First-principles data

Formula  Space group  Functional  Remark  Result  expt.
Ag₂SiP₂  I4̄2d  DFT (r2SCAN)  -  highest phonon frequency 527 cm-1; highest longitudinal phonon frequency at gamma 527 cm-1; mean phonon frequency 220 cm-1; Debye temperature of the mean phonon frequency 421 K; widest phonon gap 35 cm-1; zero point energy 40.9 meV/atom  -
AlTaO4  Pbcn  DFT (r2SCAN)  -  highest phonon frequency 870 cm-1; mean phonon frequency 433 cm-1; Debye temperature of the mean phonon frequency 830 K; widest phonon gap 0 cm-1; zero point energy 80.5 meV/atom; isochoric specific heat at 298 K 0.382 J/(g K)  -
FeGaTeO₆  P3̄1c  r2SCAN+U  -  highest phonon frequency 741 cm-1; mean phonon frequency 400 cm-1; Debye temperature of the mean phonon frequency 767 K; widest phonon gap 30 cm-1; zero point energy 74.4 meV/atom; isochoric specific heat at 298 K 0.466 J/(g K)  -
SrCrF₅  C2/c  r2SCAN+U  -  highest phonon frequency 685 cm-1; highest longitudinal phonon frequency at gamma 685 cm-1; mean phonon frequency 274 cm-1; Debye temperature of the mean phonon frequency 525 K; widest phonon gap 28 cm-1; zero point energy 50.9 meV/atom  -
Tl₂Te₃  C2/c  r2SCAN+rVV10  -  highest phonon frequency 153 cm-1; mean phonon frequency 64 cm-1; Debye temperature of the mean phonon frequency 122 K; widest phonon gap 24 cm-1; zero point energy 11.8 meV/atom; isochoric specific heat at 298 K 0.156 J/(g K)  -
CaMg₃Si₄O₁₂  C2  DFT (r2SCAN)  -  highest phonon frequency 1139 cm-1; highest longitudinal phonon frequency at gamma 1126 cm-1; mean phonon frequency 489 cm-1; Debye temperature of the mean phonon frequency 938 K; widest phonon gap 151 cm-1; zero point energy 90.9 meV/atom  -
NiTi₂O₅  C2/c  r2SCAN+U  -  highest phonon frequency 868 cm-1; highest longitudinal phonon frequency at gamma 861 cm-1; mean phonon frequency 384 cm-1; Debye temperature of the mean phonon frequency 737 K; widest phonon gap 0 cm-1; zero point energy 71.5 meV/atom  -
NaClO₂·3H₂O  P1̄  r2SCAN+rVV10  -  highest phonon frequency 3641 cm-1; highest longitudinal phonon frequency at gamma 3641 cm-1; mean phonon frequency 959 cm-1; Debye temperature of the mean phonon frequency 1840 K; widest phonon gap 1603 cm-1; zero point energy 178.4 meV/atom  -
layered perovskite LiLaTiO₄  -  DFT (r2SCAN)  -  highest phonon frequency 886 cm-1; highest longitudinal phonon frequency at gamma 886 cm-1; mean phonon frequency 350 cm-1; Debye temperature of the mean phonon frequency 672 K; widest phonon gap 0 cm-1; zero point energy 65.2 meV/atom  -
orthorhombic Bi₂Se₃  -  r2SCAN+rVV10  -  highest phonon frequency 193 cm-1; mean phonon frequency 105 cm-1; Debye temperature of the mean phonon frequency 201 K; widest phonon gap 0 cm-1; zero point energy 19.4 meV/atom; isochoric specific heat at 298 K 0.186 J/(g K)  Bi2Se3 (R-3m): Debye temperature = 180 K
EuMoO4  I41/a  DFT (r2SCAN)  may be too low, without LO-TO splitting  highest phonon frequency 829 cm-1  -
Na₂Se₂O₇  P1̄  DFT (r2SCAN)  -  highest phonon frequency 999 cm-1; highest longitudinal phonon frequency at gamma 999 cm-1; mean phonon frequency 370 cm-1; Debye temperature of the mean phonon frequency 709 K; widest phonon gap 161 cm-1; zero point energy 68.8 meV/atom  -
Ag7ScF12  R-3  DFT (r2SCAN)  may be too low, without LO-TO splitting  highest phonon frequency 495 cm-1  -
CsTi2Cl7  P2/c  r2SCAN+U+rVV10  -  highest phonon frequency 421 cm-1; highest longitudinal phonon frequency at gamma 420 cm-1; mean phonon frequency 175 cm-1; Debye temperature of the mean phonon frequency 337 K; widest phonon gap 22 cm-1; zero point energy 32.6 meV/atom  -
Ni₂GaO₄  Fd3̄m  r2SCAN+U  may be too low, without LO-TO splitting  highest phonon frequency 689 cm-1  -
TlCoUS₃  Cmcm  DFT (r2SCAN)  -  highest phonon frequency 310 cm-1; mean phonon frequency 162 cm-1; Debye temperature of the mean phonon frequency 311 K; widest phonon gap 62 cm-1; zero point energy 30.1 meV/atom; isochoric specific heat at 298 K 0.234 J/(g K)  -
GaAlSb2  P-4m2  r2SCAN+rVV10  -  highest phonon frequency 340 cm-1; highest longitudinal phonon frequency at gamma 340 cm-1; mean phonon frequency 174 cm-1; Debye temperature of the mean phonon frequency 333 K; widest phonon gap 70 cm-1; zero point energy 32.3 meV/atom  -
MgTe₂O₅  Pbcn  DFT (r2SCAN)  -  highest phonon frequency 817 cm-1; mean phonon frequency 339 cm-1; Debye temperature of the mean phonon frequency 650 K; widest phonon gap 51 cm-1; zero point energy 63.0 meV/atom; isochoric specific heat at 298 K 0.433 J/(g K)  -
WFe₂ Laves phase  -  DFT (r2SCAN)  -  highest phonon frequency 434 cm-1; mean phonon frequency 207 cm-1; Debye temperature of the mean phonon frequency 397 K; widest phonon gap 8 cm-1; zero point energy 38.5 meV/atom; isochoric specific heat at 298 K 0.230 J/(g K)  -
monoclinic libethenite (Cu₂(PO₄)(OH))  -  DFT (r2SCAN)  -  highest phonon frequency 3623 cm-1; highest longitudinal phonon frequency at gamma 3623 cm-1; mean phonon frequency 578 cm-1; Debye temperature of the mean phonon frequency 1109 K; widest phonon gap 2489 cm-1; zero point energy 107.5 meV/atom  -
Sc(TeO3)F  Pnna  DFT (r2SCAN)  -  highest phonon frequency 851 cm-1; highest longitudinal phonon frequency at gamma 839 cm-1; mean phonon frequency 333 cm-1; Debye temperature of the mean phonon frequency 639 K; widest phonon gap 25 cm-1; zero point energy 61.9 meV/atom  -
Th₂B₂C₃  Pnnm  DFT (r2SCAN)  -  highest phonon frequency 1388 cm-1; mean phonon frequency 441 cm-1; Debye temperature of the mean phonon frequency 845 K; widest phonon gap 241 cm-1; zero point energy 81.9 meV/atom; isochoric specific heat at 298 K 0.234 J/(g K)  -
AgMg2InSe4  I-42m  r2SCAN+rVV10  -  highest phonon frequency 316 cm-1; highest longitudinal phonon frequency at gamma 316 cm-1; mean phonon frequency 158 cm-1; Debye temperature of the mean phonon frequency 303 K; widest phonon gap 36 cm-1; zero point energy 29.4 meV/atom  -
AgCrSnSe₂S₂  Imm2  DFT (r2SCAN)  may be too low, without LO-TO splitting  highest phonon frequency 337 cm-1  -